formula	space group	case	theory	Seebeck coefficient (1e+18 cm⁻³ doping, 300 K) [μV K⁻¹]	Seebeck coefficient (1e+19 cm⁻³ doping, 300 K) [μV K⁻¹]	Seebeck coefficient (1e+20 cm⁻³ doping, 300 K) [μV K⁻¹]	Seebeck coefficient (1e+21 cm⁻³ doping, 300 K) [μV K⁻¹]
Ba2Lu2O5	Ima2	electron transport	r2SCAN + spin-orbit coupling	-414	-223	-75	-17